r²SCAN+rVV10 run on Zn2SbI (I-42d) finished: volume of the conventional unit cell = 486.2 Å³, number of formula units Z = 4
r2SCAN run on TaCo3 (I4/mmm) finished: volume of the conventional unit cell (16 atoms) = 187.5 Å³
rev-vdW-DF2 run on Pt2Bi2Te5 (P-3m1) finished: volume of the conventional unit cell = 247.8 Å³, number of formula units Z = 1
PBEsol run on Ti6Ir5 intermetallic (Cmmm) finished: volume of the conventional unit cell = 339.2 Å³, number of formula units Z = 2
r²SCANh run on potassium palladium selenide (K2PdSe10) (Pbam) finished: volume of the conventional unit cell (52 atoms) = 1583 Å³
vdW-DF-C09 run on Zn5STe4 (I4/mmm) (remark: doubtful: it relaxed to a cell whose proportions differ from the given one's by over 8%) finished: volume of the conventional unit cell = 444.7 Å³, number of formula units Z = 2
r²SCAN+rVV10 run on MoCl2F (C2/m) finished: volume of the conventional unit cell = 323.7 Å³, number of atoms in the cell = 16
r2SCAN run on ordered Cd0.5Zn0.5Se (P-4m2) finished: volume of the conventional unit cell (4 atoms) = 102.6 Å³
PET-MAD-S 1.6+D3(BJ) (machine-learned potential) run on calcium zirconium tin oxide (Ca2ZrSnO6) (P4/mmm) finished: volume of the conventional unit cell (Z = 1) = 133.3 Å³
r²SCAN+D3 run on Ba2ZnSi2O7 (C2/c) finished: volume of the conventional unit cell = 706.1 Å³, number of atoms in the cell = 48, volume per atom = 14.71 Å³
r2SCAN run on Sc2Al3Ga (R-3m) finished: volume of the conventional unit cell (hexagonal axes, 18 atoms) = 318.4 Å³, volume per atom = 17.69 Å³
optB86b-vdW run on lithium mercury telluride (Li2Hg2Te3) (R-3m) finished: volume of the conventional unit cell (hexagonal axes, Z = 3) = 621.8 Å³